compound, symmetry, functional, result
francium gadolinium selenide (FrGdSe4), P4/nbm, r2SCAN+rVV10 shifted to the HSE06 gap, computed absorption onset relative to the band gap 0.92 eV; direct absorption onset at α = 10 μm⁻¹ 2.69 eV; direct contribution to the absorption coefficient at 589 nm 0.00 per μm; ideal solar cell efficiency for a 0.5 μm thick absorber with direct absorption only 9.2 %
BaIn2Bi, P4/mmm, r2SCAN+rVV10, Ba 5d projected DOS at the Fermi level (states/eV per Ba atom) 0.39; In 5s projected DOS at the Fermi level (states/eV per In atom) 0.099; In 5p projected DOS at the Fermi level (states/eV per In atom) 0.43; Bi 6s projected DOS at the Fermi level (states/eV per Bi atom) 0.030; Bi 6p projected DOS at the Fermi level (states/eV per Bi atom) 0.38